Simulation summary

1. Al3GaNiY (Cmcm): r²SCAN theoretical E_gap 0.00 eV